Calculated properties

compound, space group, case, functional, entropy at 298.15 K [J/(mol K)], experiment
Cd₂CaAs₂, P3̄m1, -, PET-OMAD-S (machine-learned potential), 201.45, -
AlB2-type niobium diboride (NbB2), -, -, PET-OMAD-S (machine-learned potential), 40.65, standard entropy 37.7 J/(mol K) (298 K)
PbFCl-type SrFCl, -, -, PBEsol, 95.79, -
AlB2-type zirconium boride (ZrB2), -, -, PBEsol, 35.16, standard entropy 35.9 J/(mol K) (298 K)
PbPt, P6₃/mmc, -, PBEsol, 96.38, -
RbLaO2, R-3m, -, PET-OMAD-S (machine-learned potential), 128.76, -
hexagonal zinc telluride (ZnTe), P6₃mc, -, PET-OMAD-S (machine-learned potential), 82.30, "ZnTe (zincblende, F-43m): standard entropy 77.8 J/(mol K) (298 K)"
ordered Ga₀.₇₅Al₀.₂₅Sb, R3m, -, PBEsol, 74.24, -
hexagonal rhenium diboride (ReB2), -, -, PBEsol, 38.85, -
alpha-GeTe, R3m, at 3 GPa, PET-OMAD-S (machine-learned potential), 85.16, GeTe (R3m) at ambient pressure: standard entropy 89.956 J/(mol K) (298 K)
θ-tantalum mononitride (TaN), P6̄m2, -, PBEsol, 33.84, TaN (phase not stated): standard entropy 42.7 J/(mol K) (298 K)
NbNaO₂, P6₃/mmc, -, PBEsol, 65.92, -
Mg₂SrSb₂, P3̄m1, -, PET-OMAD-S (machine-learned potential), 190.40, -